DFT results

With r²SCAN, we obtain for Sr2IrO4 in I41/acd an energy above hull of 7 meV/atom, a cohesive energy of 5.35 eV/atom, a states at Fermi level of 0.33 per eV per atom, an unenhanced Sommerfeld coefficient of 5.46 mJ/(mol K²), a density of 7.38 g/cm³ and a formation energy with spin-orbit coupling of -2.215 eV/atom. In experiments on it, the Sommerfeld coefficient is 7 mJ/(mol K²) (single crystal, fit of C(T) over 10-50 K, specific heat).
With r²SCAN, we obtain for SrCa₅ in No. 38 an energy above hull of 0.0 meV/atom, a cohesive energy of 2.04 eV/atom, a states at Fermi level of 0.46 per eV per atom, an unenhanced Sommerfeld coefficient of 6.42 mJ/(mol K²) and a density of 1.76 g/cm³.
With r²SCAN, we obtain for K3Na2TlF9 in P-3m1 an energy above hull of 68 meV/atom, a cohesive energy of 3.49 eV/atom, a states at Fermi level of 0.69 per eV per atom, an unenhanced Sommerfeld coefficient of 24.3 mJ/(mol K²), a density of 3.66 g/cm³ and a formation energy with spin-orbit coupling of -2.506 eV/atom.
Calculations on Ni₂Al₃ in No. 164 (at the lattice parameters of Rh₂Al₃) with PBEsol+DMFT yield an electronic heat capacity coefficient γ of 4.030 mJ/(mol K²).
With a learned potential, quasi-harmonic to first order, at constant pressure, without any electrons' part, on a structure that the potential relaxed and DFT didn't, we obtain for Sr₂Zr₃N₅ in No. 11 a heat capacity at constant pressure at 300 K by a learned potential of 205 J/(mol K).
Calculations on W₂MoCr in No. 123 with r²SCAN yield an energy above hull of 109 meV/atom, a cohesive energy of 6.16 eV/atom, a states at Fermi level of 0.51 per eV per atom, an unenhanced Sommerfeld coefficient of 4.84 mJ/(mol K²), a density of 14.51 g/cm³ and a formation energy with spin-orbit coupling of 0.112 eV/atom.
With PBEsol+DMFT, we obtain for Mo₂Co₂PtNi in No. 123 an electronic heat capacity coefficient γ of 17.904 mJ/(mol K²).
With r²SCAN, we obtain for NiPdAu₂ in No. 123 an energy above hull of 85 meV/atom, a cohesive energy of 3.89 eV/atom, a states at Fermi level of 0.69 per eV per atom, an unenhanced Sommerfeld coefficient of 6.48 mJ/(mol K²), a density of 15.32 g/cm³ and a formation energy with spin-orbit coupling of -0.009 eV/atom.
Calculations on LiBaAs in No. 187 with r2SCAN+rVV10 yield an isochoric heat capacity (50 K) of 28.5 J/(mol K), an isochoric heat capacity (100 K) of 46.8 J/(mol K), an isochoric heat capacity (200 K) of 63.0 J/(mol K), an isochoric heat capacity (298 K) of 68.7 J/(mol K), an isochoric heat capacity (600 K) of 73.2 J/(mol K) and an isochoric heat capacity (1000 K) of 74.1 J/(mol K).
Calculations on ZnMnCr₂O₆ in No. 146 with r2SCAN+U yield an isochoric heat capacity (50 K) of 13 J/(mol K), an isochoric heat capacity (100 K) of 52 J/(mol K), an isochoric heat capacity (200 K) of 133 J/(mol K), an isochoric heat capacity (298 K) of 180 J/(mol K), an isochoric heat capacity (600 K) of 228 J/(mol K) and an isochoric heat capacity (1000 K) of 241 J/(mol K).
With r²SCAN, we obtain for TiAu₈Al₂ in No. 12 an energy above hull of 89 meV/atom, a cohesive energy of 3.81 eV/atom, a states at Fermi level of 0.32 per eV per atom, an unenhanced Sommerfeld coefficient of 8.4 mJ/(mol K²), a density of 14.41 g/cm³ and a formation energy with spin-orbit coupling of -0.259 eV/atom.
With r²SCAN, we obtain for Ca2TaPt3Si4 in P-4m2 an energy above hull of 72 meV/atom, a cohesive energy of 5.66 eV/atom, a states at Fermi level of 0.39 per eV per atom, an unenhanced Sommerfeld coefficient of 9.1 mJ/(mol K²), a density of 8.90 g/cm³ and a formation energy with spin-orbit coupling of -0.871 eV/atom.
Calculations on Sr3Ni4In4 in I-43m with r²SCAN yield an energy above hull of 43 meV/atom, a cohesive energy of 3.39 eV/atom, a states at Fermi level of 0.57 per eV per atom, an unenhanced Sommerfeld coefficient of 14.9 mJ/(mol K²) and a density of 6.41 g/cm³.
Calculations on Nd₄ZnSe₃ in No. 139 (element: Zn) with r2SCAN, harmonic yield a ratio of the lowest phonon gap's upper edge to its lower (1 if there is no gap) by r2SCAN of 1, a zero-point energy by r2SCAN of 23.1 meV per atom, a vibrational entropy at 298 K by r2SCAN of 318.4 J/(mol K), a mean frequency of Zn's vibrations by r2SCAN of 137 cm⁻¹, a mean force constant of Zn by r2SCAN of 75 N/m and a root-mean-square displacement of Zn along one axis at 0 K by r2SCAN of 0.0455 Å.
With r²SCAN, we obtain for Sr₅Ir₆O₁₈ in No. 204 an energy above hull of 148 meV/atom, a cohesive energy of 5.13 eV/atom, a states at Fermi level of 0.46 per eV per atom, an unenhanced Sommerfeld coefficient of 31.3 mJ/(mol K²), a density of 7.77 g/cm³ and a formation energy with spin-orbit coupling of -1.615 eV/atom.
With PBEsol+DMFT, we obtain for CuFe2S3 in Pnma an electronic heat capacity coefficient γ of 19.680 mJ/(mol K²).